Calculated properties

the Bi/diamond(001) metal-semiconductor junction was studied in r2SCAN with HSE06 band edges (remark: this method failed its lab check), where its Schottky barrier to the conduction band equals 4.26 eV and its Schottky barrier to the valence band equals 1.03 eV.

Within r2SCAN+rVV10, Ca6RhPt in Amm2 is found to have a plasma frequency of 2.75 eV, an rms band velocity at the Fermi level of 3.95 ×10⁵ m/s, a resistivity–mean free path product (ρλ) of 26.9 ×10⁻¹⁶ Ω m², a minimum unscreened plasma frequency of 2.42 eV, a maximum plasma frequency of 2.96 eV and a resistivity–mean free path product along the best axis of 23.6 ×10⁻¹⁶ Ω m².

tetragonal ScMgZrPd in P4mm was studied in r²SCAN, where its scandium electric field gradient (Vzz) equals 1.02 ×10²¹ V/m², its (Vxx − Vyy)/Vzz at the Sc site equals 0.00, its magnitude of e²qQ/h at the Sc site equals 5.43 MHz, its highest-frequency Sc NQR line equals 1.16 MHz, its magnesium electric field gradient (Vzz) equals -0.11 ×10²¹ V/m² and its (Vxx − Vyy)/Vzz at the Mg site equals 0.00.

orthorhombic Fr₂PdS₂ in Immm was studied in HSE, where its calculated bandgap energy equals 2.1 eV.

Hᵢ in rhombohedral Tl₂GeTeO₆ in R3 was studied in the study of a defect in DD-RSH-CAM (with r2SCAN+rVV10's lattice and size correction), where its DD-RSH-CAM acceptor ionisation energy of the defect, measured from the valence band edge equals 2.30 eV, its depth of the deepest CTL from the closest band edge (DD-RSH-CAM functional) equals 1.67 eV, its DD-RSH-CAM donor ionization energy of interstitial hydrogen (level below EC) equals 1.67 eV and its E_f(H_i⁺) at the VBM (DD-RSH-CAM, relative to H₂ gas) equals -0.74 eV.

tetragonal CsTi₂BiTe in I4mm (double counting: fixed, bands: pbesol, kelvin: 600) was studied in PBEsol+DMFT at 600 K with a fixed double counting, paramagnetic, where its energy gap from paramagnetic DMFT equals 0.0 eV, its DMFT quasiparticle mass enhancement m*/mb equals 1.98, its DMFT electronic specific heat coefficient per formula unit equals 41.7 mJ/(mol K²), its maximum persistent local magnetic moment along one axis in the paramagnetic state (DMFT) equals 0.96 μ_B and its maximum DMFT instantaneous local moment √⟨m_z²⟩ equals 1.86 μ_B.

Within r²SCAN, LaAu3In4 in P4/mmm is found to have a bandwidth of hyperbolic dispersion of 0.00 eV and an interband ε2 averaged over 800–2500 nm of 30.

Within r²SCAN, the (001) surface plane of monoclinic Sc₄ZrO in C2/c (terminated by half a layer of Zr, with Sc beneath) is found to have a Zr surface-atom displacement along the outward normal, referenced to the slab center of -0.71 Å.